Simulation summary

[r²SCAN] potassium pyrosulphate in C2/c, #15: B0 = 27 GPa
[r²SCAN] BaY4Au5 in P4/mmm: B0 = 78 GPa
[r2SCAN+rVV10] SrYAuTe3 in P21/m: B0 = 40 GPa
[r2SCAN+rVV10] BaAg2GeSe2S2 in C2, #5: B0 = 44 GPa
[r²SCAN] Ra6TmAc(BO3)6 in R-3, #148: B0 = 65 GPa
[MACE-MPA-0 (machine-learned potential)] Ba2HgAs2 in Cmc2_1, #36: B0 = 31 GPa
[r²SCAN] wurtzstannite copper cadmium germanium sulfide: B0 = 76 GPa
[r²SCAN] Hf5TaAs3 in Pnnm, #58: B0 = 151 GPa
[r²SCAN] HfPt5 in Cmmm, #65: B0 = 248 GPa
[r²SCAN] Sc3CuAg2 in P4/mmm: B0 = 91 GPa
[r²SCAN] V2CrGa in F-43m: B0 = 120 GPa
[PET-MAD-S 1.6 (machine-learned potential)] Zr4N3 in R-3m, #166: B0 = 164 GPa
[r²SCAN] ScPd2Al3 in P6/mmm, #191: B0 = 129 GPa
[r²SCAN] Lu2WO6 in P2/c, #13: B0 = 180 GPa
[r²SCAN] Ni4Pt4Ga in I4/mmm, #139: B0 = 227 GPa
[r²SCAN] NbW2B4 in Immm, #71: B0 = 337 GPa
[HSE06+D3(BJ)] ZrTaS4 in Cm, #8: B0 = 57 GPa
[r²SCAN] MgRhIr2 in Imm2, #44: B0 = 250 GPa
[r²SCAN] Zr4GaC2P in P-6m2, #187: B0 = 152 GPa
[r2SCAN+U] nickel(II) selenate in Pmn2_1, #31: B0 = 88 GPa
[r2SCAN+U] cubic dirubidium hexafluoromanganate: B0 = 21 GPa
[r²SCAN] SrNiPdGe2 in I-4m2, #119: B0 = 80 GPa
[PBEsol] Ca3Ni2Ge3 in Cmcm: B0 = 66 GPa
[r2SCAN+D4] Cu2SiSe3 in Cc, #9: B0 = 75 GPa
[PET-OMAD-S+D3(BJ) (machine-learned potential)] Cs2GeBr6 in Fm-3m, #225: B0 = 18 GPa
[PBEsol] Hg2Zn4TeSSe4 in C2, #5: B0 = 59 GPa
[r²SCAN] EuFe2P2 in I4/mmm, #139: B0 = 68 GPa
[HSE06] ScPd2In2 in P-3m1, #164: B0 = 104 GPa
[PET-MAD-S 1.6 (machine-learned potential)] Li2InAlSe3S in Cm, #8: B0 = 40 GPa
[r2SCAN+rVV10] YReB4 in Pbam, #55: B0 = 242 GPa
[r2SCAN+U] ZnMnF6 in R-3, #148: B0 = 36 GPa
[r²SCAN] ZrNiCuAl in F-43m, #216: B0 = 154 GPa